Calculated properties

With r²SCAN, we obtain for D022 ZrAl3 (I4/mmm) a unit cell volume of 139.7 Å³ and a number of atoms in the cell of 8.
Calculations on Hf2ZrTiO8 (No. 38) with PET-OMAD-S+D3(BJ) (machine-learned potential) yield a unit cell volume (24 atoms) of 250.7 Å³.
With r²SCAN, we obtain for Fe2Ni5Al (No. 139) a unit cell volume (16 atoms) of 177.0 Å³ and a volume per atom of 11.06 Å³.
Calculations on SrPtO3 (No. 221) with r²SCAN yield a cell volume (5 atoms) of 63.55 Å³ and a volume per atom of 12.71 Å³.
Calculations on ErScNi (No. 62) with r²SCAN yield a unit cell volume (Z = 4) of 244.3 Å³ and a volume per atom of 20.36 Å³.
With r²SCAN, we obtain for AgCdInF6 (No. 102) a unit cell volume of 280.3 Å³ and a number of formula units Z of 2.
Calculations on Hg3AsS4Br (P63mc) with r2SCAN0 yield a volume of the conventional unit cell of 466.0 Å³ and a number of atoms in the cell of 18.
Calculations on InAl3P3Sb (No. 160) with HISS yield a cell volume V (hexagonal axes) of 564.4 Å³ and a number of formula units Z of 3.